DFT results

| crystal | symmetry | functional | remark | total magnetic moment per formula unit [μB] |
|---|---|---|---|---|
| BaVO3 | #194 | r2SCAN | the magnetic order is undecided | 0.00 |
| Cs4PbO4 | P-1 | r2SCAN | - | 0.00 |